Formula  Symmetry  Functional  Result  experiment
rhombohedral perovskite KNbO$_{3}$  -  r²SCAN  E$_{hull}$ 0.0 meV/atom; cohesive energy 5.94 eV per atom; ρ$_{calc}$ 4.59 g/cm^3  KNbO3 (rhombic, Amm2): density = 4.64 g/cm³
Li$_{2}$MnO$_{8}$Sn$_{3}$  R$\bar{3}$m, no. 166  r2SCAN+U  E$_{hull}$ 28 meV/atom; ρ$_{calc}$ 5.30 g/cm^3; formation energy with SOC -2.012 eV per atom  -
C15H12Cl2N2O2  P-1  r2SCAN+rVV10  E$_{hull}$ 336 meV/atom; cohesive energy 5.01 eV per atom; ρ$_{calc}$ 1.58 g/cm^3  -
YInTeO6  P312  r²SCAN  E$_{hull}$ 41 meV/atom; cohesive energy 5.01 eV per atom; ρ$_{calc}$ 5.98 g/cm^3; formation energy with SOC -2.135 eV per atom  -
C6H2O2N2Cl2  P-1  r2SCAN+rVV10  E$_{hull}$ 544 meV/atom; cohesive energy 4.87 eV per atom; ρ$_{calc}$ 1.89 g/cm^3  -
Ba2ZnNpS5  Cmc21  r2SCAN+rVV10  E$_{hull}$ 3 meV/atom; cohesive energy 4.90 eV per atom; ρ$_{calc}$ 5.25 g/cm^3; formation energy with SOC -1.961 eV per atom  -
Mg2SiS4  I-42m  r²SCAN  E$_{hull}$ 53 meV/atom; cohesive energy 4.12 eV per atom; ρ$_{calc}$ 2.08 g/cm^3  -
C$_{17}$H$_{13}$NO$_{5}$  P$\bar{1}$, no. 2  r2SCAN+rVV10  E$_{hull}$ 230 meV/atom; cohesive energy 5.27 eV per atom; ρ$_{calc}$ 1.57 g/cm^3  -
K$_{3}$O$_{6}$TlY$_{2}$  C2/m, no. 12  r²SCAN  E$_{hull}$ 20 meV/atom; cohesive energy 4.88 eV per atom; ρ$_{calc}$ 5.17 g/cm^3; formation energy with SOC -2.376 eV per atom  -
LiO$_{4}$Rb$_{2}$V  Cmc2$_{1}$, no. 36  r²SCAN  E$_{hull}$ 0.0 meV/atom; cohesive energy 4.83 eV per atom; ρ$_{calc}$ 3.61 g/cm^3  -
Br$_{6}$H$_{2}$Si  C2/c, no. 15  r2SCAN+rVV10  E$_{hull}$ 13 meV/atom; cohesive energy 2.64 eV per atom; ρ$_{calc}$ 3.35 g/cm^3  -
C$_{3}$H$_{9}$BF$_{3}$P  P2$_{1}$/m, no. 11  r2SCAN+rVV10  E$_{hull}$ 0.0 meV/atom; cohesive energy 4.24 eV per atom; ρ$_{calc}$ 1.57 g/cm^3  -